At the r2SCAN level, Ni₂Ce₃B₂N₃ in I4/mmm shows a field gradient Vzz (Ni) of -0.53 ×10²¹ V/m², a field gradient's asymmetry (Ni) of 0.00, a quadrupole coupling size (Ni) of 2.07 MHz, a highest NQR line (Ni) of 1.03 MHz, a field gradient Vzz (B) of -1.21 ×10²¹ V/m² and a field gradient's asymmetry (B) of 0.00. At the mBEEF level, AlTl₂F₆ in C2/m shows a reflectance at 589 nm of 5.429 %, a refractive index at 589 nm of 1.278, an extinction coefficient at 589 nm of 0.465, a refractive index at 193 nm of 1.546 and an extinction coefficient at 193 nm of 0.347. At the rev-vdW-DF2 level, NbMoSeTe3 in P-6m2 (-2.25% uniaxial strain along [1-100]) shows a volume of 24 Å³ per atom. According to r²SCAN+rVV10 and r²SCAN, ZrBaS₃ in Pm-3m has a mean longitudinal polar phonon of 36 meV. At the r2SCAN level, GaCu₂Ni₉ in P4/mmm shows a log moment slope with log volume of 1.12 and a hydrostatic bulk modulus of 204 GPa. At the r²SCAN+rVV10 level, SnRh₂ZnO₆ in Cm shows an energy above competing phases of 42 meV/atom. According to r²SCAN+rVV10, Cs2Li2NpS4 in C2/m has a calculated band gap of 1.4 eV. At the PBEsol level, CuPt₂ in I4/mmm shows a lowest optical phonon at the zone centre (negative if imaginary) of 99.55 cm⁻¹, a resistivity from phonons at 300 K (in the basal plane) of 9.555 μΩ cm, a resistivity from phonons at 300 K (along c) of 12.06 μΩ cm, an electron-phonon coupling constant λ of 0.352 and an electrons' mean free path at 300 K of 7.357 nm. According to r2SCAN, CaGeSiO₅ in C2/c has a hole mass (at 16° from a) of 1.4 m_e, a hole mass (at 16° from the normal to the ab plane) of 5.7 m_e and a hole mass (along b) of 21 m_e. According to r2SCAN, PtPd₅ in C2/m has an elastic constant (C11) of 294 GPa, an elastic constant (C12) of 155 GPa, an elastic constant (C13) of 142 GPa, an elastic constant (C22) of 292 GPa, an elastic constant (C23) of 144 GPa and an elastic constant (C33) of 309 GPa. At the PBEsol level, Co₄Y₂SiGe in Amm2 (1/1 SL) shows a formation energy of -0.6 eV per atom. At the r²SCAN with HSE06 band edges level, vanadium incorporated on the iridium sublattice in IrF₃ in R-3c (remark: further charges may be stable) shows a transition level above valence band (0/-1) of 2.47 eV. At the r²SCAN+rVV10 level, a-Zr₀.₆₄Lu₀.₁₈La₀.₁₃Hf₀.₀₅O₁.₈₄₅ (remark: a learned potential made the glass) shows a density of 6.35 g/cm³. According to r2SCAN, WMoO6 in P21/c has a mean Bader charge (W) of 3.22 e, a mean Bader charge (Mo) of 2.97 e and a mean Bader charge (O) of -1.03 e. At the r2SCAN level, Ca₅Ge₄ in C2/m shows a plasma frequency of 1.81 eV, a rms Fermi velocity of 3.58 ×10⁵ m/s, a resistivity times mean free path of 58.8 ×10⁻¹⁶ Ω m², a lowest plasma frequency of 1.03 eV, a highest plasma frequency of 2.37 eV and a resistivity times mean free path along best axis of 37.0 ×10⁻¹⁶ Ω m². At the r²SCAN with spin–orbit coupling level, positive charge carriers (holes) in SnGe₂F₈ in C2/m shows a Seebeck coefficient at 900 K (doping 1e+18 per cm³) of 808 μV/K, a Seebeck coefficient at 900 K (doping 1e+19 per cm³) of 609 μV/K, a Seebeck coefficient at 900 K (doping 1e+20 per cm³) of 411 μV/K and a Seebeck coefficient at 900 K (doping 1e+21 per cm³) of 211 μV/K. According to r²SCAN+U, Fe₈Sr₇BaO₂₄ in Pm-3m has a nearest neighbours (Fe–O) of 1.92 Å, a nearest neighbours (Sr–O) of 2.69 Å and a nearest neighbours (Ba–O) of 2.78 Å. At the r2SCAN level, HfCuNaSe₃ in Pnma shows a bulk over shear modulus of 2.10, a longitudinal sound speed of 3.19 km/s, a transverse sound speed of 1.72 km/s, a mean sound speed of 1.92 km/s, a Debye temperature of 203 K and a minimum lattice thermal conductivity of 0.47 W/(m K). At the HSE06 with spin–orbit coupling level, positive charge carriers (holes) in WSnO₄ in P2₁/c shows a Seebeck coefficient at 300 K (doping 1e+18 per cm³) of 662 μV/K, a Seebeck coefficient at 300 K (doping 1e+19 per cm³) of 464 μV/K, a Seebeck coefficient at 300 K (doping 1e+20 per cm³) of 267 μV/K and a Seebeck coefficient at 300 K (doping 1e+21 per cm³) of 82 μV/K. According to r²SCAN shifted to the HSE06 gap, VRb₂CsO₄ in Pmn2₁ has an onset of direct absorption at 1 per μm of 5.26 eV, a calculated onset above band gap of 0.28 eV, an onset of direct absorption at 10 per μm of 5.39 eV, a direct absorption at 589 nm of 0.00 per μm and an efficiency of an ideal solar cell 0.5 μm thick by direct absorption of 0.0 %. According to r²SCAN+U, rutile NiF₂ in P4₂/mnm (calculated at 300 K) has a cubic forces at classical thermal displacements percent of harmonic of 19, a four phonon percent of heat carrying phonons scattering of 9 and a tunnelling percent of conductivity of 1. At the r2SCAN level, Rb₂Sr₂C₃O₉ in I2₁3 (remark: signs depend on the cell's orientation) shows an ions' part of the Pockels coefficient (r41) of -0.46 pm/V. At the r²SCAN with HSE06 band edges level, Ta vacancy in M'-LuTaO4 in P2/c (remark: further charges may be stable) shows a zero phonon line (hole capture at charge -2) of 2.90 eV, a relaxation energy (hole capture at charge -2) of 1.67 eV, a mean phonon energy (hole capture at charge -2) of 27 meV, a lower bound on the Huang Rhys factor (hole capture at charge -2) of 61.4, a classical barrier to nonradiative capture (hole capture at charge -2) of 0.23 eV and an emission peak if radiative (hole capture at charge -2) of 1.23 eV. At the r2SCAN level, La₂SrB₁₈ in P4/mmm shows an electrons per atom (filled shells, La 5d) of 1.6, a band centre from the Fermi level (filled shells, La 5d) of -4.74 eV, an electrons per atom (filled shells, La 4f) of 0.2, a band centre from the Fermi level (filled shells, La 4f) of -2.76 eV, an electrons per atom (filled shells, B 2p) of 2.4 and a band centre from the Fermi level (filled shells, B 2p) of -5.56 eV.